Calculated properties

[r²SCAN+U] AgFe2F3 [C2]: volume of the conventional unit cell (Z = 2) = 264.8 Å³
[r²SCAN+rVV10] ZnScGaO4 [R3m]: cell volume V (hexagonal axes, 21 atoms) = 234.8 Å³
[DFT (r2SCAN)] NbAu3Se4 [P-43m]: unit-cell volume (8 atoms) = 222.8 Å³
[r²SCAN+rVV10] ScAgSe2 [R3m]: cell volume (hexagonal axes, Z = 3) = 281.0 Å³
[DFT (r2SCAN)] Sc2CN [R-3m]: conventional cell volume (hexagonal axes) = 145.2 Å³, number of formula units Z = 3
[DFT (r2SCAN)] GaH2F [P4/mmm]: conventional cell volume (Z = 1) = 46.03 Å³
[DFT (PBEsol)] PdHfSi [P-62m]: conventional cell volume (Z = 3) = 142.2 Å³
[PBE+U] perovskite holmium cobaltite: cell volume = 207.6 Å³, number of atoms in the cell = 20
[PET-OMAD-S (machine-learned potential)] Tl2Te5 [I4/m]: volume of the unit cell (Z = 2) = 474.5 Å³
[r²SCAN+rVV10] GeBi4Te7 [P-3m1]: unit cell volume (12 atoms) = 401.6 Å³, volume per atom = 33.46 Å³
[DFT (PBEsol)] Rh5Sc [Cmmm]: unit-cell volume = 170.7 Å³, number of atoms in the cell = 12
[r²SCAN+rVV10] PrB2O4Cl [P2_1]: unit cell volume = 422.1 Å³, number of atoms in the cell = 32
[DFT (PBE)] Ti3YN4 [Pm-3m]: volume of the conventional unit cell = 87.18 Å³, number of formula units Z = 1
[rigid-ion Morse (force field)] B-type Sc2O3 [C2/m]: volume of the conventional unit cell (30 atoms) = 347.5 Å³
[MACE-MPA-0 (machine-learned potential)] InTi2O [P6_3/mmc]: volume of the conventional unit cell (Z = 2) = 115.9 Å³
[DFT (r2SCAN)] PdRhEu2 [Pmma]: volume of the conventional unit cell (8 atoms) = 194.6 Å³
[hybrid DFT (HSE06)] BaSe3 (barium triselenide) [C2/m]: unit-cell volume = 234.7 Å³, number of formula units Z = 2, volume per atom = 29.34 Å³
[r²SCAN+rVV10] AlAg2 [Cmcm]: cell volume = 194.8 Å³, number of atoms in the cell = 12, volume per atom = 16.23 Å³
[DFT (r2SCAN)] RhTiGe [P-62m]: conventional cell volume (9 atoms) = 135.7 Å³
[MS0] Ag4Sc [I4/m]: volume of the conventional unit cell (Z = 2) = 174.9 Å³, volume per atom = 17.49 Å³
[SevenNet-0 (machine-learned potential)] GaCo2Fe [Cmmm]: cell volume V = 188.6 Å³, number of atoms in the cell = 16
[rev-vdW-DF2] HgICl [Cm]: unit cell volume (Z = 2) = 208.6 Å³
[DFT (PBEsol)] Pt9Ba2Si5Sb [C2]: cell volume V (Z = 2) = 678.3 Å³, volume per atom = 19.95 Å³
[DFT (r2SCAN)] AgCoO2 (silver cobalt oxide) [R-3m]: unit cell volume (hexagonal axes, 12 atoms) = 130.5 Å³
[DFT (r2SCAN)] Al9Co3Y2 [Cmcm]: unit cell volume (56 atoms) = 866.9 Å³
[MS2] fluorite-type lanthanum dihydride [Fm-3m]: volume of the unit cell = 178.6 Å³, number of atoms in the cell = 12, volume per atom = 14.88 Å³
[DFT (r2SCAN)] Ni2GdP2 [I4/mmm]: unit-cell volume (Z = 2) = 141.2 Å³
[DFT (PBE)] C5Si9 [R3m]: unit cell volume (hexagonal axes) = 524.8 Å³, number of atoms in the cell = 42, volume per atom = 12.49 Å³
[vdW-DF-cx] HgCs2Se2 [Pbam]: unit-cell volume = 397.6 Å³, number of formula units Z = 2
[rSCAN] zinc-blende cadmium selenide [F-43m]: volume of the unit cell (Z = 4) = 229.9 Å³, volume per atom = 28.74 Å³
[HSEsol] SnLiNaS2 [P4/nmm]: conventional cell volume = 202.1 Å³, number of atoms in the cell = 10
[DFT (r2SCAN)] YLuO3 [Cm]: cell volume = 399.6 Å³, number of formula units Z = 6